First-principles data

- PtMn2O6 [P321]: r2SCAN+U total magnetic moment per atom 0.0 μ_B/atom
- Mn5Nb4Zr [P4/mmm]: DFT-r2SCAN total magnetic moment per atom 0.5 μ_B/atom
- Al3In2FeY3 [P-62m]: DFT-r2SCAN total magnetic moment per atom 0.0 μ_B/atom
- ReB2-type WB2 [P63/mmc]: DFT-r2SCAN total magnetic moment per atom 0.0 μ_B/atom